Rb2BaThSe4 (P2/m) by optB86b-vdW => unit cell volume 280.4 Å³, number of atoms in the cell 8
Ti6RuCu5 (Cmm2) by PET-MAD-S 1.6 (machine-learned potential) => unit cell volume (24 atoms) 342.5 Å³, volume per atom 14.27 Å³
Mg4Pd5Sn4 (R3m) by r2SCAN meta-GGA => unit-cell volume (hexagonal axes) 763.2 Å³, number of formula units Z 3
MoAlGe (P3212) by PET-OMat-S (machine-learned potential) => volume of the unit cell (Z = 3) 136.9 Å³, volume per atom 15.21 Å³
SrHN (Cmcm) by r2SCAN meta-GGA => conventional cell volume 179.8 Å³, number of atoms in the cell 12
Cu2SF (R-3m) by r2SCAN meta-GGA => unit-cell volume (hexagonal axes, 12 atoms) 196.7 Å³
MgCd3F8 (Immm) by MACE-MPA-0 (machine-learned potential) => volume of the conventional unit cell (24 atoms) 359.1 Å³
LiSc2CSn (P4/mmm) by LAK => unit cell volume (Z = 1) 89.76 Å³
Mg2NbN3 (C2/c) by r2SCAN meta-GGA => unit cell volume (24 atoms) 248.2 Å³, volume per atom 10.34 Å³
MgCrV2O6 (R3) by r2SCAN meta-GGA => unit-cell volume (hexagonal axes, 30 atoms) 293.4 Å³
Ta2VRe (P4/mmm) by r2SCAN meta-GGA => cell volume (4 atoms) 63.96 Å³, volume per atom 15.99 Å³
hexagonal close-packed aluminium by GGA-PBE => unit cell volume 33.15 Å³, number of atoms in the cell 2
GeSnS3Te (P3m1) by r2SCAN+rVV10 => volume of the unit cell 138.8 Å³, number of atoms in the cell 6
Mg4SSeTe2 (Cm) by GGA-PBEsol => cell volume V (16 atoms) 456.7 Å³
BaCaZnMg (F-43m) by GGA-PBEsol => unit-cell volume (16 atoms) 495.4 Å³
CuIn2O4 (Fd-3m) by MACE-MPA-0 (machine-learned potential) => cell volume V 739.3 Å³, number of formula units Z 8